Q: What does r2SCAN meta-GGA give for GaTiTaO6 (P42nm) (remark: has imaginary modes)?
A: The largest imaginary phonon frequency is -32 cm-1 and the maximum phonon frequency is 848 cm-1.

Q: What does r2SCAN meta-GGA give for Zr3Pd2N (Cmmm, no. 65)?
A: The average Bader charge of Zr is 1.48 e, the average Bader charge of Pd is -1.25 e and the average Bader charge of N is -1.95 e.

Q: What does r2SCAN+rVV10 give for CuIn4AlSe8 (P-42m, no. 111) (at 300 K)?
A: The phonon thermal conductivity along the a axis is 3.2 W/(m·K), the LTC along the b-axis is 3.2 W/(m·K) and the lattice thermal conductivity along [001] is 2.5 W/(m·K).

Q: What does r2SCAN meta-GGA give for EuCo4P3 (P4/mmm, no. 123)?
A: The magnetization M is 0.86 μ_B/atom.

Q: What does r2SCAN meta-GGA give for La3NiGa5 (P-62m, no. 189)?
A: The position of the reflectivity dip is 740 nm and the reflectance at the dip minimum is 56 %.

Task: estimate the DD-RSH-CAM result for Sr3MgFe2O9 (P-3m1, no. 164).
Answer: calculated minimum vertical band gap 1.248 eV and largest on-site spin moment 3.649 μ_B

Task: estimate the r2SCAN+rVV10 result for LiSrPuTe3 (P21/m, no. 11).
Answer: atomic volume 32.6 Å3/atom

Task: estimate the HSE06 + spin-orbit coupling result for an AlAs/AlxGa1−xAs (x = 0.625) heterostructure, pseudomorphic on GaAs(001).
Answer: ΔE_c (second layer relative to the first layer) 0.208 eV, ΔE_v (first layer relative to the second layer) -0.225 eV, calculated E_g(first layer) 1.97 eV and calculated E_g(second layer) 1.95 eV